Formula; Symmetry; System; Method; Remark; Result
C14H11ClN4O2S; P-1, #2; -; r2SCAN+rVV10; -; "energy above the hull (EAH) 272 meV per atom; cohesive energy Ec 5.05 eV per atom; crystal density 1.64 g cm⁻³"
MgIr6P4; P-6m2; -; r2SCAN meta-GGA; -; "Ir 5d partial density of states at the Fermi level per eV per Ir atom 0.58; P 3p partial density of states at the Fermi level per eV per P atom 0.20"
CsBiCuF6; P1, #1; -; r2SCAN+U; -; "mean net atomic charge of Cs from Bader analysis 0.94 e; mean net atomic charge of Bi from Bader analysis 2.21 e; mean net atomic charge of Cu from Bader analysis 1.41 e; mean net atomic charge of F from Bader analysis -0.76 e"
Fe2HfSb; Fm-3m, #225; -; r2SCAN meta-GGA; -; "imaginary dielectric function ε2 (interband only) at 0.5 eV 30; imaginary dielectric function ε2 (interband only) at 0.75 eV 26; imaginary dielectric function ε2 (interband only) at 1 eV 22; imaginary dielectric function ε2 (interband only) at 1.25 eV 19; imaginary dielectric function ε2 (interband only) at 1.5 eV 17; imaginary dielectric function ε2 (interband only) at 2 eV 14"
PdAuSn; I4mm, #107; -; DFT (PBEsol); -; "single-crystal elastic constant C33 221.2 GPa; single-crystal elastic constant C44 21.09 GPa; Drude plasma energy ħω_p averaged over directions 7.014 eV; Drude ħω_p (ab-plane component) 7.103 eV; Drude plasma frequency for light polarized along c 6.833 eV; mean ρ0 × λ over crystal directions 10.38 10⁻¹⁶ Ω m²"
Hf4BN3; Pm-3m, #221; -; r2SCAN meta-GGA; -; "superconducting energy gap 0.62 meV; relative width of the superconducting gap distribution 62 %; superconducting London penetration depth 43 nm; coherence length in the superconducting state 160 nm; electronic heat capacity coefficient renormalised by electron-phonon coupling 7.9 mJ/(K² mol of formula units); total density of states at EF (spin up + spin down) 0.26 per eV per atom"
LiAl(CO3)2·10H2O; P-1, #2; -; r2SCAN+rVV10; -; cell volume per atom 8 Å³ per atom
a-Ga2O3-Ta2O5-HfO2 (molar ratio 30.5:25.8:43.8); -; -; r2SCAN with HSE06's shift; a learned potential made the glass; "calculated Tauc gap energy ET 4.99 eV; refractive index at 633 nm 2.000"
CaLa3Co4Al8; Cmcm, #63; -; r2SCAN meta-GGA; -; heat of formation -0.4 eV per atom
CaCuSF; P4/nmm, #129; -; HSE06 hybrid DFT; -; calculated Eg 2.9 eV
BSF; Amm2; -; r2SCAN+rVV10; -; "energy above the hull (EAH) 62 meV per atom; cohesive energy Ec 4.98 eV per atom; crystal density 2.02 g cm⁻³"
CdBeO2; I-42d, #122; -; r2SCAN meta-GGA; -; compression modulus 154 GPa
Ba(BF4)2; C2/m; B vacancy; r2SCAN with HSE06 band edges; -; "(3-/2-) triple acceptor level above the valence band 5.86 eV; (3-/2-) triple acceptor level below the conduction band 4.77 eV"
Li3Ni3FeO8; P-1, #2; -; r2SCAN+U; -; "Vzz(Fe) -3.92 ×10²¹ V/m²; (Vxx − Vyy)/Vzz at the Fe site 0.92"
MoCr5; Cmmm; -; RPA@r2SCAN; -; heat of formation 0.1 eV per atom
MgIn2O4; P4122; electrons; r2SCAN + spin-orbit coupling; -; "Seebeck coefficient at 300 K and a carrier concentration of 1e+18 cm⁻³ -316 μV/K; Seebeck coefficient at 300 K and a carrier concentration of 1e+19 cm⁻³ -138 μV/K; Seebeck coefficient at 300 K and a carrier concentration of 1e+20 cm⁻³ -37 μV/K"
TaPd5; C2/m; -; DFT (PBEsol); -; heat of formation -0.4 eV per atom
Mo0.75W0.25Se2 on PtSeS; -; -; r2SCAN+rVV10 with HSE06 band edges; -; conduction band discontinuity ΔEc (positive if higher in Mo0.75W0.25Se2) 0.754 eV
Fd-3m Ge(110) on P-4m2 AlInP2(112) [zincblende (110)], fit 2; -; -; HSE06 hybrid DFT; not checked against measurements; "valence band discontinuity ΔEv (positive if higher in Ge) 1.19 eV; conduction band discontinuity ΔEc (positive if higher in Ge) -0.28 eV"
TaCoCuAl; F-43m; -; r2SCAN meta-GGA; -; "imaginary dielectric function ε2 (interband only) at 3 eV 15; imaginary dielectric function ε2 (interband only) at 5 eV 14"
ThCuIn; F-43m, #216; -; r2SCAN meta-GGA; -; "⟨V_Bader⟩(Th) 25.5 Å^3; ⟨V_Bader⟩(Cu) 19.9 Å^3; ⟨V_Bader⟩(In) 28.3 Å^3"
FeRuTe4; P2/m; -; r2SCAN meta-GGA; -; "largest phonon frequency in the Brillouin zone 293 1/cm; maximum longitudinal phonon frequency at the Gamma point 293 1/cm; arithmetic mean of the phonon frequencies 169 1/cm; ΘD from the first moment of the phonon DOS 325 K; largest gap in the phonon spectrum 0 1/cm; phonon zero-point energy EZP 31.5 meV per atom"
W4Mo5; I4/mmm, #139; (110)-oriented surface, slab thickness = 20.0 Å; vdW-DF-C09; doubtful; N(E) within ~0.2 eV of EF 0.629 states/eV per atom
Sr2PoBr2; P-3m1, #164; -; r2SCAN shifted to the HSE06 gap + spin-orbit coupling; -; "calculated optical absorption onset relative to Eg 0.17 eV; direct absorption edge (α = 10 μm⁻¹) 3.35 eV; linear absorption coefficient (direct transitions, 589 nm) 0.00 per μm; maximum theoretical PV efficiency for a 0.5-micrometer-thick absorber (direct absorption only) 7.0 %"
Sc6RhAs2; P-62m, #189; -; r2SCAN meta-GGA; -; "minimum scandium–rhodium bond distance d_min 2.66 Å; minimum scandium–arsenic bond distance d_min 2.82 Å"
CV2; P-3m1, #164; uniaxial strain ∥ [11-20]: +2.4%, transverse dimensions constant; DFT (PBEsol); -; lowest optical phonon frequency at Γ (imaginary shown as negative) 213.6 1/cm
Cs2IrTe3O12; C2/m, #12; evaluated at temperature T = 300 K; r2SCAN meta-GGA; -; "κph 3.7 W m⁻¹ K⁻¹; κ_lat without phonon-isotope scattering 3.7 W m⁻¹ K⁻¹; κL at 100 nm grain size 2.4 W m⁻¹ K⁻¹; lattice component of thermal diffusivity 1.7 mm²/s; isochoric volumetric heat capacity 2.16 MJ/(m³ K); mode-heat-capacity-weighted average anharmonic linewidth as a percentage of frequency 2.2"
Hg3ZrSe2F6; P-3m1, #164; -; HSE06 hybrid DFT; -; calculated Eg 4.5 eV
InNbBr6; P312, #149; (2-1-12)-oriented surface; r2SCAN+rVV10; -; surface energy per unit area 0.2 J/m²
MgNi6Sn; P-6m2, #187; -; r2SCAN meta-GGA; -; "mean net atomic charge of Mg from Bader analysis 1.59 e; mean net atomic charge of Ni from Bader analysis -0.35 e; mean net atomic charge of Sn from Bader analysis 0.51 e"
TiMoB; Cmcm, #63; -; r2SCAN meta-GGA; -; interband ε2 averaged over 800–2500 nm 30
CoTiRhSe4; Cm, #8; -; MACE-MPA-0 (machine-learned potential); -; compression modulus 79 GPa